{"compound": "Gd2Te4SO14", "space_group": "P-1", "method": "r²SCAN", "paramagnetic Curie temperature θp [K]": -0.79}
{"compound": "RbPuVF6", "space_group": "Imma", "method": "r2SCAN+U", "4p-projected electron count per Rb site in the occupied bands": 6.0, "occupied Rb 4p band centre relative to the VBM [eV]": -11.41, "6d-projected electron count per Pu site in the occupied bands": 0.9, "occupied Pu 6d band centre relative to the VBM [eV]": -6.98, "5f-projected electron count per Pu site in the occupied bands": 5.2, "occupied Pu 5f band centre relative to the VBM [eV]": -1.53}
{"compound": "InZr2S4", "space_group": "P2/m", "method": "r2SCAN+rVV10", "ε2^inter(3 eV)": 7.9, "ε2^inter(5 eV)": 7.8}
{"compound": "K2RhO2F", "space_group": "P-3m1", "method": "r²SCAN", "formation energy [eV atom⁻¹]": -1.8}
{"compound": "Li8CeO6", "space_group": "R-3", "method": "r2SCAN shifted to the HSE06 gap", "n∞": 1.78, "clamped-ion dielectric permittivity ε(∞)": 3.16, "optical constant n at 589 nm": 1.81, "long-wavelength birefringence": 0.044, "birefringence Δn at 589 nm": 0.048, "Abbe number Vd": 35}
{"compound": "PtNi15", "space_group": "P-6m2", "method": "SevenNet-l3i5 (machine-learned potential)", "remark": "without LO-TO splitting", "highest Γ-point phonon frequency [cm⁻¹]": 294}
{"compound": "(ClO2)SbF6", "space_group": "P2/c", "method": "r2SCAN+rVV10", "2p-projected electron count per O site in the occupied bands": 4.3, "occupied O 2p band centre relative to the VBM [eV]": -3.03, "2p-projected electron count per F site in the occupied bands": 5.6, "occupied F 2p band centre relative to the VBM [eV]": -1.27}
{"compound": "KBC4N4", "space_group": "I4_1/a", "method": "r²SCAN", "N quadrupolar coupling magnitude [MHz]": 4.32, "highest NQR transition frequency for N [MHz]": 3.27}